DFT results

At the r2SCAN+rVV10 level, cubic PtSn$_2$(110) deposited on tetragonal Zr$_3$GeO$_8$(101) shows a shortest nearest-neighbor distance across the interface of 2.23 Å and an interface dipole barrier of 0.688 eV.
At the DFT (r2SCAN) level, Eu-151 Mossbauer data on triclinic EuFeP$_2$O$_7$ (space group P-1) shows a Eu Mössbauer shift δ (w.r.t. EuF$_3$) of -13.0 mm/s, an e²qQ for Eu of 12.44 mm/s, a main component V$_{zz}$ of the EFG tensor at Eu of 9.90 ×10²¹ V/m² and a η of the EFG at Eu of 0.60.
At the PET-OMat-S (machine-learned potential) level, cubic chromium silver sulfide (CrAg$_3$S$_4$) (space group P-43m) (using the CrAg$_3$Se$_4$ cell parameters) shows a lowest zone-center optical phonon frequency (negative if imaginary) of 41.78 cm-1.
At the PET-MAD, on structures that it relaxed and DFT didn't level, the hexagonal intermetallic Sc$_5$Hf$_3$ (0001) surface (space group P-6m2) (remark: on the Sc side of (0001), with the saddle 0.01 eV below the gas) shows an activation energy for dissociative chemisorption of CH$_4$(g) (ML potential energies and geometries) of 0.00 eV.
At the r2SCAN+rVV10 level, triclinic CuGaCOCl$_4$ (space group P-1) shows an absolute value of the nuclear quadrupole coupling constant of gallium of 17.7 MHz, a highest zero-field quadrupole resonance frequency of the Ga nuclei of 8.93 MHz, a main component V$_{zz}$ of the EFG tensor at C of -7.56 ×10²¹ V/m², a η of the EFG at C of 0.00, a main component V$_{zz}$ of the EFG tensor at O of -4.28 ×10²¹ V/m² and a η of the EFG at O of 0.10.
At the r2SCAN+rVV10 level, rhombohedral bismuth tin telluride (Bi$_2$Sn$_3$Te$_6$) (space group R-3m) shows a shear modulus μ of 23.4 GPa, a tensile modulus of 57.7 GPa, a Poisson's ratio σ of 0.23, a crystal density of 7.00 g/cm³, a modulus of hydrostatic compression of 35.2 GPa and a universal anisotropy of 1.8.
At the DFT (r2SCAN) level, cubic intermetallic LiZrNiGa (space group F-43m) (T/K = 600) shows a frequency at 50% cumulative lattice thermal conductivity of 115 cm-1 and a frequency at 90% cumulative lattice thermal conductivity of 171 cm-1.
At the DFT (PBEsol) level, niobium substituting for hafnium (NbHf) in rhombohedral intermetallic Sc$_3$HfPd$_4$ (space group R-3m) (substituted fraction x = 1/4) shows a ΔE$_{sub}$ of 1.42 eV.
According to r2SCAN+rVV10, rhombohedral potassium cadmium arsenide (KCd$_4$As$_3$) (space group R-3m) has a density of states at the Fermi level of 0.010 per eV per atom.
According to r2SCAN+U, rhombohedral FeF$_3$ has a percent a-axis strain at 1% volumetric strain of 0.52 and a percentage change in lattice constant c for a volume change of 1% of -0.05.
According to DFT (r2SCAN), LaRuIrGa2 (space group I-4m2) (remark: metallic, and in good metals electrons carry most of the heat) has a Wiedemann–Franz estimate of κ$_e$ at T = 300 K of 14 W/mK, a Pugh's ratio B/G of 2.74, a longitudinal sound velocity of 4.25 km/s, a transverse speed of sound of 2.10 km/s, a Debye-averaged speed of sound of 2.36 km/s, a Debye temperature of 264 K and a minimal lattice thermal conductivity (k$_{min}$) of 0.66 W/mK.
At the HSE06, as a correction to r2SCAN+rVV10 level, the (100) surface of cubic thallium yttrium selenide (TlYSe$_2$) (space group Fd-3m) shows a surface ionization energy I from DFT-HSE06 of 4.29 eV and a depth of the HSE06 conduction band edge below the vacuum level at the most stable surface of 2.74 eV.
According to r2SCAN with HSE06 band edges, fluorine substituting for oxygen (FO) in rhombohedral BaZr(BO$_3$)$_2$ (space group R-3) has a 0–0 transition energy for hole capture starting from charge state -1 of 4.29 eV, a lattice relaxation energy for hole capture by the -1 charge state of 1.76 eV, an avg. phonon energy (h⁺ capture at q = -1) of 83 meV, a classical energy barrier for hole capture by multiphonon emission at charge -1 of 0.91 eV, a vertical emission energy for radiative hole capture by the -1 state of 2.53 eV and an emission bandwidth at 300 K for hole capture by a center of charge -1 of 0.94 eV.
According to DFT (r2SCAN), tetragonal intermetallic VNi$_4$Al$_5$ (space group P4/mmm) has a density of states at the Fermi level of 0.36 per eV per atom.
At the DFT (r2SCAN) level, orthorhombic intermetallic Ti$_6$Fe$_5$Pt (space group Cmmm) shows a ρλ along the worst axis of 12.4 ×10⁻¹⁶ Ω m² and a transport spin polarization P$_t$ of 70 %.
According to DFT (r2SCAN), Li7Sn3 (space group P21/m) has a bulk modulus B of 32 GPa.